{"formula": "Sr₃Ca₄Bi₄", "sg": "#71", "xc": "r2SCAN+rVV10", "remark": "metallic, and in good metals electrons carry most of the heat", "bulk over shear modulus": 1.80, "longitudinal sound speed [km/s]": 3.29, "transverse sound speed [km/s]": 1.86, "mean sound speed [km/s]": 2.07, "Debye temperature [K]": 187, "minimum lattice thermal conductivity [W/(m K)]": 0.36}